Computed values

RhAl (rhodium aluminide) in P-6m2
functional: PET-OMat-S (machine-learned potential)
cell volume: 28.39 Å³
number of atoms in the cell: 2
volume per atom: 14.19 Å³